Formula  Space group  Theory  Result
ordered Hf0.5Ti0.5AsTe  Imm2  DFT-r2SCAN  interband contribution to ε_2 at 0.5 eV 26; interband contribution to ε_2 at 0.75 eV 22; interband contribution to ε_2 at 1 eV 27; interband contribution to ε_2 at 1.25 eV 39; interband contribution to ε_2 at 1.5 eV 24; interband contribution to ε_2 at 2 eV 18
Cu4Dy3Sn4  Immm  DFT-r2SCAN  interband contribution to ε_2 at 3 eV 18; interband contribution to ε_2 at 5 eV 8.8